At the r²SCAN with HSE06's shift level, amorphous hafnium yttrium oxynitride (Y/(Hf+Y) = 0.36, N/(N+O) = 0.18) (remark: a learned potential made the glass) shows a computed Tauc gap of 3.96 eV and an index of refraction at 633 nm of 2.174.
At the r2SCAN level, cubic Mn22CoC6 (space group Fm-3m, #225) shows a Mn 3d partial density of states at the Fermi level per eV per Mn atom of 0.56, a Co 3d partial density of states at the Fermi level per eV per Co atom of 0.52 and a C 2p partial density of states at the Fermi level per eV per C atom of 0.097.
At the HSE06+D3 level, monoclinic C4H9N5 (space group C2/c, #15) (-1.5% biaxial strain in the (001) plane) shows a maximum first-shell bond length around hydrogen of 1.092 angstrom and a lattice strain Δd/d_0 of the (001) planes of 1.614 %.
At the PBEsol level, Mg2Zn3CdS2Se4 (space group P1) (-3% biaxial strain in the (100) plane) shows a lowest zone-centre optic mode frequency (negative when imaginary) of 45.95 cm^-1.
At the r²SCAN+rVV10 level, triclinic C3H3N3S3 (space group P-1, #2) shows a computed band gap of 2.17 eV.
According to r2SCAN, monoclinic Ba2GaAl2 (space group C2/m, #12) has an unscreened intraband plasma energy of 2.06 eV, a minimum principal-axis bare plasma energy ħω_p,min of 1.16 eV, a position of the lowest plasmon resonance of 9.99 eV, a fraction of incident sunlight absorbed by an opaque specimen of 53 %, a visible light transmission (VLT) through a 10 nm film of 35 % and a spectral extent of optical hyperbolicity of 0.00 eV.
At the r2SCAN level, tetragonal HfTi2Ni4Sb4 (space group I-42m, #121) (at 300 K) shows a frequency at which the normalised accumulated lattice thermal conductivity reaches 50% of 53 cm^-1 and a frequency at which the normalised accumulated lattice thermal conductivity reaches 90% of 117 cm^-1.
At the r²SCAN+rVV10 level, BaSeS2 (space group P-421m) shows a heat of formation of -1.31 eV/atom.
According to r2SCAN, monoclinic LaTiNbO6 (space group C2, #5) has a powder d_eff of 0.97 pm/V, a maximum SHG coefficient d for parallel pump and harmonic polarizations of 1.68 pm/V and a Miller's ratio of 0.018 pm/V.
According to r²SCAN+U, MnSn2SbO8 (space group Cmmm) has an average spin moment per Mn atom including induced moments of 4 Bohr magnetons.
At the vdW-DF2 level, orthorhombic Ni2CuPb (space group Pmmn, #59) (remark: doubtful: it includes the strain energy of another functional's geometry) shows a heat of formation of 0.32 eV/atom.
According to Boltzmann equation in r²SCAN, orthorhombic NaScHfO4 (space group Pmc2_1, #26) has an off-diagonal share of the lattice thermal conductivity at 300 K from r2SCAN Boltzmann transport of 9.41 %, a ratio of largest to smallest principal lattice thermal conductivity at 300 K from the phonon Boltzmann equation at the r²SCAN level of 3.46, a lowest directional κ_L at 300 K (r2SCAN) of 2.86 W/mK, a r2SCAN BTE mode-averaged phonon linewidth normalized by frequency at 300 K of 2.23 % and a direction-averaged lattice contribution to the thermal conductivity at 300 K from Boltzmann transport theory at the r2SCAN level of 5.27 W/mK.
At the r2SCAN level, a complex of the indium vacancy and a silicon substitutional on gallium (V_In–Si_Ga) in CuAu-I ordered In0.5Ga0.5As (space group P-4m2, #115) (an ordered alloy) (remark: Si_Ga–v_In(-1) can rearrange into a lower defect; Si_Ga–v_In(-2) can rearrange into a lower defect; Si_Ga–v_In can rearrange into a lower defect) shows a (2−/1−) thermodynamic transition level above the valence band edge of 0.34 eV.
At the r²SCAN+U+rVV10 shifted to the HSE06 gap level, RbCo2CrCl8 (space group R-3) shows a RI (long-wavelength limit) of 1.87, an optical permittivity ε_opt of 3.50, an index of refraction at 589 nm of 1.94, a double refraction at long wavelengths of 0.017, a birefringence at 589 nm of 0.028 and a constringence of 14.
At the PBEsol level, TiTa2Mo (space group P42/mmc) shows a cell volume per atom of 16.6 A^3/atom.
According to r²SCAN shifted to the HSE06 gap, La2SnO2Se3 (space group Pnma) has a RI (long-wavelength limit) of 2.57, an optical permittivity ε_opt of 6.59, an index of refraction at 589 nm of 2.85, a double refraction at long wavelengths of 0.197, a birefringence at 589 nm of 0.319 and a photon energy at which the direct absorption coefficient reaches 1 μm⁻¹ of 2.12 eV.
According to r²SCAN+rVV10, orthorhombic C4H4CuN4O6 (space group Pmna, #53) has an average spin moment per Cu atom including induced moments of 1 Bohr magnetons.
At the LDA level, monoclinic GeBiTe3 (space group P2_1/m, #11) (remark: doubtful: it includes the strain energy of another functional's geometry) shows a heat of formation of -0.11 eV/atom.
At the r2SCAN level, Na3Mg2P5O16 (space group P2/c) shows a F_vib(50 K) of 91 meV/atom, a F_vib(100 K) of 90 meV/atom, a F_vib(200 K) of 82 meV/atom, a F_vib(298 K) of 68 meV/atom, a F_vib(600 K) of -7 meV/atom and a F_vib(1000 K) of -157 meV/atom.
At the r²SCAN+rVV10 level, tetragonal Ba5SbP2 (space group I4/mcm, #140) shows an elastic shear modulus of 19.4 GPa, a Young's modulus E of 47.9 GPa, a Poisson's ratio σ of 0.23, a ρ of 4.82 g cm⁻³, a bulk modulus B of 29.7 GPa and a Ranganathan–Ostoja-Starzewski anisotropy index of 0.09.
According to r²SCAN+DMFT at 600 K with a fixed double counting, paramagnetic, from the conductivity under 0.5 eV, Mn3Si (space group Pm-3n) has a ħω_p (DMFT, σ(ω) integrated from 0 to 0.5 eV) of 4.49 eV.
At the r2SCAN level, rhombohedral La6Ru2RhPt (space group R3, #146) shows an average net Bader charge per La atom of 1.14 e, an average net Bader charge per Ru atom of -1.71 e, an average net Bader charge per Rh atom of -1.67 e and an average net Bader charge per Pt atom of -1.73 e.
According to r2SCAN, AgGa4Al3 (space group C2/m) has a 44 component of the elastic stiffness tensor in Voigt notation of 21.7 GPa, a 55 component of the elastic stiffness tensor in Voigt notation of 7.0 GPa, a 66 component of the elastic stiffness tensor in Voigt notation of 28.8 GPa, a 15 component of the elastic stiffness tensor in Voigt notation of -11.3 GPa, a 25 component of the elastic stiffness tensor in Voigt notation of -18.4 GPa and a 35 component of the elastic stiffness tensor in Voigt notation of -7.7 GPa.
At the r2SCAN level, orthorhombic ErNiSi2 (space group Cmcm, #63) shows a position of the reflectivity dip of 660 nm and a reflectance at the dip minimum of 46 %.